At the HSE06 level, LiCdO (space group R-3m) shows a cell volume (hexagonal axes) of 272.0 Å³ and a number of formula units Z of 6. According to PET-OMAD-S (machine-learned potential), PdBr2 (space group Pa-3) has a cell volume of 258.9 Å³, a number of atoms in the cell of 12 and a volume per atom of 21.58 Å³. According to r²SCAN, Y2Pb5Sn (space group Pmmm) has a cell volume of 227.4 Å³ and a number of atoms in the cell of 8. At the PBEsol level, SrWAs3 (space group C2/m) shows a cell volume of 524.9 Å³ and a number of atoms in the cell of 20. According to r²SCAN, Mg2Zn4S3Se3 (space group P2/m) has a cell volume of 217.8 Å³ and a number of formula units Z of 1. At the PBE level, HfSnO4 (space group Cmmm) shows a cell volume (Z = 2) of 152.2 Å³. At the BEEF-vdW level, ZnCo2O4 (space group Fd-3m) shows a cell volume of 551.0 Å³ and a number of formula units Z of 8. At the SevenNet-l3i5 (machine-learned potential) level, KSnTe2 (space group I4/mcm) shows a cell volume of 560.4 Å³ and a number of formula units Z of 4. According to PBEsol, Co2CuAl5 (space group Pm) has a cell volume (8 atoms) of 103.7 Å³. At the PBEsol level, CsCl-type LiPd (space group Pm-3m) shows a cell volume (Z = 1) of 25.40 Å³. According to r2SCANh, Ba2LaTaO6 (space group C2/m) has a cell volume (20 atoms) of 322.2 Å³ and a volume per atom of 16.11 Å³. At the r²SCAN level, Mg3MoO6 (space group R3) shows a cell volume (hexagonal axes) of 314.1 Å³ and a number of formula units Z of 3. At the PBEsol level, Ni2AuGe (space group Fm-3m) shows a cell volume (Z = 4) of 209.0 Å³. At the optB86b-vdW level, Zr3VIn2C2 (space group P3m1) shows a cell volume of 135.8 Å³, a number of formula units Z of 1 and a volume per atom of 16.97 Å³. At the PBEsol level, VNbO4 (space group Cmmm) shows a cell volume of 129.2 Å³, a number of atoms in the cell of 12 and a volume per atom of 10.77 Å³. According to r²SCAN, Cu4CoSn2S7 (space group C2) (remark: not the ground state) has a cell volume (28 atoms) of 549.4 Å³. According to PBEsol, Ag2Cd2InGa (space group Pm) has a cell volume of 115.8 Å³ and a number of formula units Z of 1. According to MACE-MPA-0 (machine-learned potential), ScGaO3 (space group C2/m) has a cell volume (20 atoms) of 242.7 Å³. At the LDA level, LaCu2BiO2S2 (space group P4mm) shows a cell volume of 124.4 Å³ and a number of formula units Z of 1. At the r²SCAN level, Li2B2Se5 (space group Cmcm) shows a cell volume (Z = 4) of 844.9 Å³. At the PBEsol level, NbSn2 (space group I4/mmm) shows a cell volume (Z = 2) of 121.8 Å³. At the PET-OMat-S+D3(BJ) (machine-learned potential) level, wurtzite boron nitride shows a cell volume of 23.49 Å³ and a number of atoms in the cell of 4. At the r²SCAN level, Pd4PtZnSe (space group P4/mmm) shows a cell volume of 110.0 Å³ and a number of formula units Z of 1. At the HSE06 level, Zr3Pt3Ge2Si (space group P-62m) shows a cell volume of 150.9 Å³, a number of formula units Z of 1 and a volume per atom of 16.76 Å³.